Calculated properties

Compound, Symmetry, Case, Functional, Remark, Result
stannic sulfite (Sn(SO3)2), P21/c, substitutional Er impurity at the Sn site, r²SCAN with HSE06 band edges, further charges may be stable, unpaired electrons outside 4f shells (charge 0) 1; unpaired electrons outside 4f shells (charge -1) 0.00
Tl3GdI6, C2, -, r²SCAN+rVV10, -, nearest neighbours (Gd–I) 3.05 Å; nearest neighbours (Tl–I) 3.38 Å
RaAc2PtO5, P4/mbm, at 600 K, r²SCAN, -, frequency below which heat is carried in 100 nm grains (50%) 80 cm-1; frequency below which heat is carried in 100 nm grains (90%) 316 cm-1
SnGeS3, P21/c, "two-dimensional structure, 2-layer stack", rVV10, -, cleavage energy 0.44 J/m2
WCr2Ga, P4/mmm, -, r²SCAN + SOC, -, magnetic anisotropy constant -6.22 MJ/m³; magnetic anisotropy energy -1.1 meV per magnetic atom; spin magnetisation 0.61 T
Ba7SrTi8O24, I4mm, electrons, r²SCAN + SOC, -, Seebeck coefficient at 600 K (doping 1e+18 per cm³) -626 μV/K; Seebeck coefficient at 600 K (doping 1e+19 per cm³) -428 μV/K; Seebeck coefficient at 600 K (doping 1e+20 per cm³) -236 μV/K; Seebeck coefficient at 600 K (doping 1e+21 per cm³) -68 μV/K
CuNi2Mn3(PO4)6, P1, -, HSE06, -, theoretical band gap 0.87 eV
Sb0.75Ga1.25O3, C2/m, random mixed crystal, HSE06, "The cell didn't keep the structure that is given, since its atoms moved up to 1.7 Å from their sites, so its values are those of a distorted form", theoretical band gap 3.16 eV
Pm-3m Ti3AlN(100) on P6/mmm NdGa2(10-12), -, -, r²SCAN+rVV10, -, work of separation 2.53 J/m²; shortest distance across 2.59 Å; contact potential -0.426 eV
K6MnS4, P63mc, -, r²SCAN+rVV10, -, elastic constant (C11) 45.8 GPa; elastic constant (C12) 19.8 GPa; elastic constant (C13) 17.9 GPa; elastic constant (C33) 34.1 GPa; elastic constant (C44) 13.5 GPa
Tl3NbP2Cl2, Fmm2, -, r²SCAN+rVV10, -, electron effective mass 0.67 m_e
ordered Hf0.5Ti1.5SiC3, P3m1, "ε_biax = +1.5% in the (0001) plane, all other strains zero", PBEsol, -, lowest optical phonon at the zone centre (negative if imaginary) 41.94 cm⁻¹
EuIrSn2, Cmcm, -, CHGNet 0.3.0 (machine-learned potential), -, volume 24.1 Å³/atom
Y2CuO4, Cmce, -, r²SCAN shifted to the HSE06 gap, -, refractive index at 589 nm (along a) 1.92; refractive index at 589 nm (along b) 2.46; refractive index at 589 nm (along c) 2.47
Sr2NiPtO6, P-3m1, -, HSE06, -, theoretical band gap 2.46 eV
Ga2Si2O7, P21/c, "substitutional Al impurity at the Ga site, 1 out of 8", PBEsol, -, theoretical widest gap near the Fermi level 3.879 eV; theoretical gap between filled and empty levels 3.879 eV
NbNi12Sn3, P4/mmm, -, r²SCAN, -, resistivity times mean free path along worst axis 117 ×10⁻¹⁶ Ω m²
Mg2GaSbN4, Pmn21, substitutional Fe impurity at the Mg site, r²SCAN with HSE06 band edges, -, transition level above valence band (+2/+1) 0.14 eV; transition level below conduction band (+2/+1) 2.50 eV; transition level above valence band (+1/0) 2.24 eV
La3In2, P4/mbm, -, r²SCAN, -, states at the Fermi level per eV per atom of its element (La 5d) 1.05; states at the Fermi level per eV per atom of its element (La 4f) 0.091; states at the Fermi level per eV per atom of its element (In 5s) 0.016; states at the Fermi level per eV per atom of its element (In 5p) 0.65
Na2HgF4, I41/amd, -, r²SCAN, -, energy above hull 7 meV/atom; cohesive energy 3.25 eV/atom; density 5.71 g/cm³; formation energy with spin-orbit coupling -2.363 eV/atom
caesium sodium bismuth chloride (Cs2NaBiCl6), R-3, -, r²SCAN shifted to the HSE06 gap + SOC, -, refractive index at 589 nm (across c) 1.89; refractive index at 589 nm (along c) 1.88
Ba2MgTe3, Pnma, -, r²SCAN+rVV10, -, theoretical least direct gap with spin-orbit coupling 1.65 eV
FeNi8, I4/mmm, -, r²SCAN, -, formation energy -0.06 eV/atom
CdAt, P-3m1, -, r²SCAN+rVV10, -, electron effective mass 0.13 m_e